First-principles data

[r²SCAN+rVV10] CH4N5Cl (space group Cc): number of 2p electrons per carbon atom in filled states = 1.7, occupied C 2p band center relative to the valence band maximum = -6.26 eV, number of 1s electrons per hydrogen atom in filled states = 0.5, occupied H 1s band center relative to the valence band maximum = -7.21 eV, number of 2p electrons per nitrogen atom in filled states = 3.3, occupied N 2p band center relative to the valence band maximum = -5.00 eV
[r²SCAN+U] PaFe2F11 (space group Ibam): theoretical E_g^dir = 3.52 eV, theoretical energy gap including spin-orbit interaction = 3.49 eV
[r²SCAN+rVV10 with HSE06 band edges] ZrNBr/HfNBr bilayer (remark: this method failed a lab check: barrier for holes): E_v(HfNBr) - E_v(ZrNBr) = 0.0149 eV
[r²SCAN+rVV10] LaPbCsO3 (space group P2_1/m): heat of formation = -2.3 eV per atom
[PBEsol+DMFT at 600 K with a fixed double counting] GaNi2 (space group P6_3/mmc): minimum of the magnetic-ion character at the VBM and at the CBM (DMFT, 0 if gapless or if the gap is set by a wide band) = 0.00 %
[r²SCAN] CaSiAs2 (space group C2/c): Si–As nearest-neighbor distance = 2.33 angstrom, Ca–As nearest-neighbor distance = 2.95 angstrom
[GGA-PBEsol] ZrMg2O4 (space group Imma): lowest optical-branch frequency at the BZ center (negative for an imaginary mode) = 93.31 1/cm, direction-averaged optical dielectric constant = 3.720, polarization-averaged long-wavelength refractive index = 1.929
[HSE] Ti(SeO3)2 (space group Pa-3): theoretical VBM–CBM gap = 4.3 eV
[r²SCAN+rVV10] SeO2 (space group Cc): heat of formation = -0.7 eV per atom; vs observed: SeO2 (P42/mbc): formation enthalpy = -226.4 kJ/mol (298 K, rotating-bomb calorimetry)
[HSE06 + spin-orbit coupling] PdSnS3 (space group C2/m): intrinsic conductivity normalised by the scattering time τ along the axis of highest σ at 900 K = 4.1e-05 ×10¹⁸ per Ω m s, σ/τ (no doping, second principal direction, T = 900 K) = 3.4e-05 ×10¹⁸ per Ω m s, smallest principal value of intrinsic σ/τ at 900 K = 1.5e-05 ×10¹⁸ per Ω m s
[r²SCAN+rVV10] PtY4Te2Se (space group P2/m): C11 = 111 GPa, C12 = 38.2 GPa, C13 = 44.6 GPa, C22 = 119 GPa, C23 = 50.2 GPa, C33 = 104 GPa
[r²SCAN + spin-orbit coupling] ordered W0.5Mo0.5Te2 (space group Cmm2) (remark: The undoped crystal's own electrons and holes change the coefficient by 10 μV/K or more up to 10¹⁹ per cm³ at 900 K, and the second set's often at heavier doping and lower temperature too. Those values hang on the gap, and on giving electrons and holes the same relaxation time. r2SCAN usually makes a gap too narrow. HSE06 gives these bands a gap of 1.07 eV): intrinsic S at 600 K = -106 uV/K, intrinsic S at 900 K = -104 uV/K
[r²SCAN] BaSrMgTeO6 (space group F-43m): bandgap temperature coefficient dE_g/dT at 300 K = -1.03 meV/K, ΔE_g(ZPR) = -541 meV, band-gap renormalisation ΔE_g at T = 300 K = -716 meV, ΔE_g (0 K → 300 K) = -175 meV, ⟨ε_∞⟩ = 3.60
[r²SCAN+U] CoAm2S2O14Te2 (space group P-1): average electron effective mass = 32.00 m_0
[PET-OMat-S (machine-learned potential)] Pb4Fe3Mn (space group R3): heat of formation = 0.5 eV per atom
[r²SCAN+rVV10] Al2BaS4 (space group P4/nbm), calculated at 300 K: median heat-carrier speed in the least thermally conductive direction = 1.7 km s⁻¹, median lifetime of phonons carrying heat along the worst-conducting direction = 16 ps